{"formula": "CuAu-I AlGaAs₂", "case": "As antisite on the Al site", "xc": "r²SCAN with HSE06 band edges", "unpaired electrons (charge +2)": 0.00, "unpaired electrons (charge +1)": 1, "unpaired electrons (charge 0)": 0.00}
{"formula": "a-SiBON (34.4 at.% Si, 3.4 at.% B, 38.5 at.% O and 23.6 at.% N)", "xc": "DFT-r2SCAN", "remark": "a learned potential made the glass", "static dielectric constant": 4.917}
{"formula": "Li8CeO6", "sg": "R-3", "xc": "DFT-r2SCAN", "hole mass (in the ab plane) [m_e]": 3.0, "hole mass (along c) [m_e]": 2.5}
{"formula": "LiTlZrCl6", "sg": "P-31c", "xc": "r²SCAN with spin–orbit coupling", "valence spin splitting [meV]": 0.00, "valence spin splitting coefficient α [eV Å]": 0.00, "conduction spin splitting [meV]": 0.00, "conduction spin splitting coefficient α [eV Å]": 0.00}